Computed values

formula	space group	theory	result
Na2Cu2CrS4	Cm	r²SCAN	energy above hull 75 meV/atom; cohesive energy 3.65 eV/atom; states at Fermi level 0.30 per eV per atom; unenhanced Sommerfeld coefficient 6.30 mJ/(mol K²); density 3.62 g/cm³
TaMo2O8	Cm	r2SCAN+U	vibrational entropy (50 K) 24 J/(mol K); vibrational entropy (100 K) 70 J/(mol K); vibrational entropy (200 K) 163 J/(mol K); vibrational entropy (298 K) 236 J/(mol K); vibrational entropy (600 K) 397 J/(mol K); vibrational entropy (1000 K) 528 J/(mol K)